We ran r2SCAN on LiNdO2 in P3m1, #156 and found that its unit cell volume is 59.32 Å³ and its number of atoms in the cell is 4.

We ran r2SCAN on Nb12WSn3 in Pmmm, #47 and found that its unit cell volume is 294.1 Å³ and its number of formula units Z is 1.

We ran r2SCAN+rVV10 on Ra2AsI in R-3m, #166 and found that its unit cell volume (hexagonal axes) is 540.5 Å³ and its number of formula units Z is 3.

We ran r2SCAN on Li2CuF6 in P42/mnm, #136 and found that its unit cell volume is 183.2 Å³ and its number of formula units Z is 2.

We ran HSEsol on Bi6Cu3S10I in Pnma, #62 and found that its unit cell volume is 1858 Å³ and its number of atoms in the cell is 80.

We ran r2SCAN+rVV10 on HfTaSe in P4/nmm, #129 and found that its unit cell volume is 119.3 Å³ and its number of formula units Z is 2.

We ran LDA on SrCa2Ag in P4mm, #99 and found that its unit cell volume is 130.6 Å³ and its number of formula units Z is 1.

We ran PET-OMat-S (machine-learned potential) on Au3Ag2In in P-6m2, #187 and found that its unit cell volume is 113.1 Å³ and its number of atoms in the cell is 6.

We ran r2SCAN+U on Li9Fe5O14 in P1, #1 and found that its unit cell volume (Z = 1) is 239.1 Å³.

We ran r2SCAN on K2Li2ZrTe4 in C222, #21 and found that its unit cell volume is 628.5 Å³ and its number of formula units Z is 2.

We ran PBEsol on elpasolite Rb2NaAlF6 in Fm-3m and found that its unit cell volume is 571.0 Å³, its number of atoms in the cell is 40 and its volume per atom is 14.28 Å³.

When Li2PdAg3 in P-3m1, #164 is calculated with r2SCAN, the unit cell volume is 94.38 Å³, the number of formula units Z is 1 and the volume per atom is 15.73 Å³.

We ran r2SCAN on HgBeS2 in P-4m2 and found that its unit cell volume (Z = 1) is 78.00 Å³.

We ran r2SCAN on SrGeO2 in Cc and found that its unit cell volume (16 atoms) is 269.6 Å³ and its volume per atom is 16.85 Å³.

We ran PBEsol on Cs3K2LiBi2 in R-3m and found that its unit cell volume (hexagonal axes) is 1017 Å³ and its number of formula units Z is 3.

We ran r2SCAN+rVV10 on Rb2NdScSe4 in R-3m, #166 and found that its unit cell volume (hexagonal axes) is 719.8 Å³ and its number of atoms in the cell is 24.

When ordered Sn0.75Ge0.25I2 in R-3m, #166 is calculated with LDA, the unit cell volume (hexagonal axes, 36 atoms) is 1352 Å³.

We ran PBEsol on diamond (C) and found that its unit cell volume is 44.85 Å³ and its number of atoms in the cell is 8.

When SrB2O4 in Cccm, #66 is calculated with PBEsol, the unit cell volume is 297.5 Å³ and the number of formula units Z is 4.

When Rb2NaCaBiSe in P4/nmm, #129 is calculated with r2SCAN+rVV10, the unit cell volume (Z = 2) is 436.9 Å³.

When YZnSn2 in P4/nmm, #129 is calculated with r2SCAN, the unit cell volume (8 atoms) is 185.9 Å³.

When Y3NiPt in P21/m, #11 is calculated with r2SCAN, the unit cell volume (Z = 2) is 234.3 Å³ and the volume per atom is 23.43 Å³.

When MgBiVO5 in P21/c is calculated with PET-OMat-S (machine-learned potential), the unit cell volume (32 atoms) is 466.9 Å³.

When La2CuZn in P4/mmm, #123 is calculated with r2SCAN, the unit cell volume (Z = 1) is 101.7 Å³ and the volume per atom is 25.43 Å³.